Calculated properties

With r2SCAN+rVV10, we obtain for Sn(100) in contact with SnO2(101) an interfacial distance of 2.09 Å.
With r2SCAN+rVV10, we obtain for Pt3Sn(111) in contact with polar orthorhombic hafnia-type ZrO2(110) an interfacial distance of 2.22 Å.
Calculations on TiAl(101) on TiO2-ended BaTiO3(001) (cubic perovskite structure) with r2SCAN+rVV10 yield an interfacial distance of 1.22 Å.
With r2SCAN+rVV10, we obtain for W(110) in contact with β-gallia-type Ga2O3(010) (remark: the interface didn't stay intact) an interfacial distance of 1.15 Å.
With r2SCAN+rVV10, we obtain for Pt(111) in contact with YF3(111) an interfacial distance of 2.12 Å.
With r2SCAN+rVV10, we obtain for TiN(001) on LaScO3(100) (orthorhombic perovskite structure) an interfacial distance of 2.00 Å.
Calculations on Zn(0001) in contact with AlF3(11−20) with r2SCAN+rVV10 yield an interfacial distance of 2.87 Å.
With r2SCAN+rVV10, we obtain for Cr(110) in contact with CaZrO3(001) an interfacial distance of 1.45 Å.
Calculations on RuAl(110) in contact with polar orthorhombic hafnia-type ZrO2(100) with r2SCAN+rVV10 yield an interfacial distance of 1.59 Å.
Calculations on Sc(0001) in contact with TaN-terminated ε-TaN-type TaN(0001) with r2SCAN+rVV10 yield an interfacial distance of 1.66 Å.
Calculations on TiN(001) in contact with BeO(11−20) with r2SCAN+rVV10 yield an interfacial distance of 2.75 Å.
With r2SCAN+rVV10, we obtain for Cu(001) in contact with Pb-terminated PbTiO3(100) an interfacial distance of 2.34 Å.